Calculated properties

BiPdSe (P3m1) by r2SCAN => EFG Vzz (Bi) 33.4 ×10²¹ V/m², (Vxx − Vyy)/Vzz at the Bi site 0.00, absolute value of the nuclear quadrupole coupling constant of bismuth 341 MHz, highest zero-field quadrupole resonance frequency of the Bi nuclei 56.8 MHz, EFG Vzz (Se) 7.27 ×10²¹ V/m², (Vxx − Vyy)/Vzz at the Se site 0.00